DFT results

r2SCAN run on AlVNb13B30 in No. 187 finished: maximum local moment m_max = 1.03 μ_B, magnetisation μ_0M = 0.00 T, spin polarization ratio at the Fermi energy (absolute value) = 0.00 %, min(E_non-FM) − E_FM = -5 meV per magnetic atom